First-principles data

the RPA on the spins' coupling (on r²SCAN+U's orbitals) run on CrF5 (chromium(V) fluoride) in Pbcm (remark: too small to rank the orders) finished: lead of parallel spins by the RPA = -3 meV per magnetic atom